Simulation summary

When LaMg₄Al₂ intermetallic [Cmmm] is calculated with DFT (r2SCAN), the mean atomic volume is 23.8 Å3/atom.
When TiCoPtZn intermetallic [F4̄3m] is calculated with PET-OMat-S (machine-learned potential) (remark: not the ground state), the mean atomic volume is 13.9 Å3/atom.